[MS-PBEl] FeMnLa3Sb3O14 (R-3m) (remark: another spin order may be lower): total spin moment = 9.00 μB/formula unit
[GGA-PBEsol] NbCr4C5 (R-3m) (remark: another spin order may be lower): total spin moment = 4.71 μB/formula unit
[r²SCAN] chromium dioxide (I4/m): total spin moment = 2.00 μB/formula unit
[r²SCAN+rVV10] Au3Mn2Mg (P4/mmm) (remark: not the ground state): total spin moment = 8.67 μB/formula unit
[GGA-PBEsol] CrTi2MoN4 (R3m) (remark: another spin order may be lower): total spin moment = 2.26 μB/formula unit
[r²SCAN] Zn7Cu3Ni12RbTe2 (P4/mmm) (remark: the magnetic order is undecided): total spin moment = 0.00 μB/formula unit
[HSE] Ni7Pt3Fe2 (C2/m) (remark: another spin order may be lower): total spin moment = 14.58 μB/formula unit
[HSE12] Zr3V3C5N (P4/mmm) (remark: another spin order may be lower): total spin moment = 3.08 μB/formula unit
[r²SCAN] Zr3MgLa2Ba2O12 (P1): total spin moment = 0.00 μB/formula unit
[r²SCAN] NiCoSi4 (R-3m): total spin moment = 0.00 μB/formula unit
[HSEsol] WSc2N4 (Pnma): total spin moment = 0.00 μB/formula unit
[HSE] WGd6O12 (R-3): total spin moment = 0.00 μB/formula unit